Fe₃MoO₆ (space group Ia3̄) was studied in r2SCAN+U, where its gain of a non-collinear order over the lowest collinear one equals 2.9 meV per magnetic atom, its gain of a non-collinear order with the crystal held equals 5.3 meV per magnetic atom, its gain of a non-coplanar order over the lowest flat or collinear one equals 2.5 meV per magnetic atom, its gain of the lowest order found, collinear or not, over the try's own equals 2.9 meV per magnetic atom, its angle between the nearest spins that lie on no one line equals 142 ° and its net moment per magnetic atom with spins free to turn equals 0.00 μB.

A chemically disordered alloy of Bi₄Ge₀.₇Sn₀.₃Te₇ (space group P3̄m1) was studied in HSE06, where its computed band gap equals 0.90 eV.